When TiVC (P4/nmm) (keeping the TiVN lattice) is calculated with LDA, the calculated band gap is 0.00 eV.
We ran HSE06 + SOC on BaCuSb (P63/mmc) and found that its undoped Seebeck coefficient (a, 300 K) is 24 μV/K, its undoped Seebeck coefficient (a, 600 K) is 23 μV/K, its undoped Seebeck coefficient (a, 900 K) is 21 μV/K, its undoped Seebeck coefficient (c, 300 K) is -72 μV/K, its undoped Seebeck coefficient (c, 600 K) is -56 μV/K and its undoped Seebeck coefficient (c, 900 K) is -34 μV/K.
We ran r2SCAN on V3WIr4 (Cmmm) and found that its electrons per atom (filled shells, V 3d) is 3.8, its band centre from the Fermi level (filled shells, V 3d) is -2.21 eV, its electrons per atom (filled shells, W 5d) is 4.9, its band centre from the Fermi level (filled shells, W 5d) is -3.19 eV, its electrons per atom (filled shells, Ir 5d) is 7.9 and its band centre from the Fermi level (filled shells, Ir 5d) is -3.62 eV.
We ran LDA on TaCo (P4/mmm) and found that its density of states within about 0.2 eV of the Fermi level is 0.996 states/eV per atom and its mean Fermi velocity is 4.418 10⁵ m/s.
When TlSbO2 (P2/c) is calculated with r2SCAN, the shear modulus is 13 GPa and the Young's modulus is 32 GPa.
When K2AgUCl8 (P2/m) is calculated with r2SCAN+U, the mean Bader basin volume (K) is 22.5 Å³, the mean Bader basin volume (Ag) is 26.6 Å³, the mean Bader basin volume (U) is 17.4 Å³ and the mean Bader basin volume (Cl) is 35.6 Å³.
We ran r2SCAN on Li2ZnS2 (P3m1) and found that its energy above hull is 42 meV/atom, its cohesive energy is 3.36 eV/atom and its density is 2.88 g/cm³.
We ran r2SCAN+rVV10 on C11H11NO5Zn (P-1) and found that its elastic constant (C45) is -3.9 GPa, its elastic constant (C46) is -2.7 GPa and its elastic constant (C56) is -1.2 GPa.
When HfS2 on SnSe2 is calculated with r2SCAN+rVV10 with HSE06 band edges, the electron barrier from the lower sheet into the upper is 0.197 eV.
When a (001) slab of LaErS3 (P21/m) (S-terminated, with Er beneath, from the bulk band edges) is calculated with r2SCAN (remark: 4f levels left out), the surface ionization energy is 5.35 eV.
When Ba2PdCu3 (Fmmm) is calculated with r2SCAN, the volume is 24.8 Å³ per atom.
We ran PBEsol on RbKLiAs (P21/m) and found that its energy of formation is -0.44 eV per atom.